Ga5PN3Sb [Imm2] by optPBE-vdW => cell volume V 331.5 Å³, number of formula units Z 2
CsSnBrCl2 perovskite [P4/mmm] by PET-MAD-S 1.6 (machine-learned potential) => cell volume V (Z = 1) 180.9 Å³
RbFeSiO4 [P31c] by r2SCAN+U => cell volume V (Z = 2) 225.1 Å³, volume per atom 16.08 Å³
CsCu2ClF5 [Cc] by r2SCAN => cell volume V (Z = 4) 595.1 Å³, volume per atom 16.53 Å³
BaSr2CaTe4 [Cmmm] by BLYP => cell volume V 643.2 Å³, number of formula units Z 2, volume per atom 40.20 Å³
BaAuGe2 [Cmcm] by PBEsol => cell volume V (16 atoms) 385.5 Å³
scandium monoselenide [P63/mmc] by PET-MAD-S 1.6 (machine-learned potential) => cell volume V (4 atoms) 82.71 Å³, volume per atom 20.68 Å³
La2ScAlO6 [Pm] by PET-OMat-S (machine-learned potential) => cell volume V 155.2 Å³, number of formula units Z 1, volume per atom 15.53 Å³
tin monophosphide [P-3m1] by PBEsol+D3(BJ) => cell volume V (4 atoms) 92.17 Å³
AuZn3 [P63/mmc] by r2SCAN => cell volume V 118.4 Å³, number of atoms in the cell 8
CuFe3O5 [C2/m] by r2SCAN+rVV10 => cell volume V (Z = 4) 398.2 Å³, volume per atom 11.06 Å³
rock salt yttrium monosulphide [Fm-3m] by PET-OMAD-S (machine-learned potential) => cell volume V (Z = 4) 162.6 Å³, volume per atom 20.32 Å³
NbReSn2S8 [Pmm2] by PBE+D3(BJ) => cell volume V (12 atoms) 243.2 Å³, volume per atom 20.27 Å³
Ba2ScBiO6 [P4/mmm] by PBE => cell volume V 154.8 Å³, number of atoms in the cell 10
NaTbTe2 [R-3m] by HSE06 => cell volume V (hexagonal axes) 384.6 Å³, number of formula units Z 3
Bi2O2(TeO3) [C2] by r2SCAN+rVV10 => cell volume V 1031 Å³, number of formula units Z 8, volume per atom 16.11 Å³